Calculations on tetragonal ZnAl2GeN4 in I-42m with DFT (r2SCAN) yield a shear modulus of elasticity of 117 GPa and a Young's modulus of 294 GPa. Calculations on monoclinic C8H20Br4N2Pb in P21/c with r²SCAN+rVV10 yield a shear modulus of elasticity of 5.7 GPa, a Young's modulus of 15.0 GPa, a Poisson's ratio σ of 0.32, a density of 2.71 g/cm³, a K of 13.3 GPa and a universal elastic anisotropy index of 0.83. With DFT (r2SCAN), we obtain for LaCe5N6 in C2/m a shear modulus of elasticity of 77.2 GPa, a Young's modulus of 191 GPa, a Poisson's ratio σ of 0.24, a density of 7.65 g/cm³, a K of 122 GPa and a universal elastic anisotropy index of 0.01. Calculations on triclinic C8H10Cl2O2Ru in P-1 with r²SCAN+rVV10 yield a shear modulus of elasticity of 9.7 GPa, a Young's modulus of 24.3 GPa, a Poisson's ratio σ of 0.25, a density of 2.25 g/cm³, a K of 15.5 GPa and a universal elastic anisotropy index of 1.7. With DFT (r2SCAN), we obtain for NbCoIrZn in F-43m a shear modulus of elasticity of 76.2 GPa, a Young's modulus of 205 GPa, a Poisson's ratio σ of 0.34, a density of 12 g/cm³, a K of 218 GPa and a universal elastic anisotropy index of 1.6. With r²SCAN+U, we obtain for Co3Mn7O11 in P1 a shear modulus of elasticity of 56 GPa and a Young's modulus of 148 GPa. Calculations on monoclinic Sr2BiAlO6 in P21/c with DFT (r2SCAN) yield a shear modulus of elasticity of 76.4 GPa, a Young's modulus of 197 GPa, a Poisson's ratio σ of 0.29, a density of 6.72 g/cm³, a K of 153 GPa and a universal elastic anisotropy index of 0.40. Calculations on BaSrSiS4 in P21/m with r²SCAN+rVV10 yield a shear modulus of elasticity of 18.5 GPa, a Young's modulus of 47.8 GPa, a Poisson's ratio σ of 0.29, a density of 3.55 g/cm³, a K of 36.9 GPa and a universal elastic anisotropy index of 2.5. With r²SCAN+rVV10, we obtain for Zn2InBi2 in I4/mmm a shear modulus of elasticity of 10.1 GPa, a Young's modulus of 27.8 GPa, a Poisson's ratio σ of 0.37, a density of 8.53 g/cm³, a K of 36.9 GPa and a universal elastic anisotropy index of 2.8. With r²SCAN+U, we obtain for triclinic Mn2FeAlO6 in P1 a shear modulus of elasticity of 82.0 GPa, a Young's modulus of 216 GPa, a Poisson's ratio σ of 0.32, a density of 4.88 g/cm³, a K of 195 GPa and a universal elastic anisotropy index of 0.39. Calculations on Ba2CrTaO6 in P63/mmc with r²SCAN+U yield a shear modulus of elasticity of 94 GPa and a Young's modulus of 235 GPa. Calculations on anti-Ruddlesden-Popper Ca4Sb2O with r²SCAN+rVV10 yield a shear modulus of elasticity of 38 GPa and a Young's modulus of 93 GPa. With DFT (r2SCAN), we obtain for orthorhombic Sc6NiPd5 in Immm a shear modulus of elasticity of 41.4 GPa, a Young's modulus of 111 GPa, a Poisson's ratio σ of 0.35, a density of 6.80 g/cm³, a K of 120 GPa and a universal elastic anisotropy index of 0.04. Calculations on trigonal TiNbMo in P3m1 with DFT (r2SCAN) yield a shear modulus of elasticity of 47.0 GPa, a Young's modulus of 130 GPa, a Poisson's ratio σ of 0.38, a density of 7.85 g/cm³, a K of 178 GPa and a universal elastic anisotropy index of 1.1. Calculations on monoclinic Fe5O2F8 in P21 with r²SCAN+U yield a shear modulus of elasticity of 42.1 GPa, a Young's modulus of 113 GPa, a Poisson's ratio σ of 0.34, a density of 4.38 g/cm³, a K of 119 GPa and a universal elastic anisotropy index of 1.3. With DFT (r2SCAN), we obtain for Hf2PdSb3 in P-4m2 a shear modulus of elasticity of 39 GPa and a Young's modulus of 105 GPa.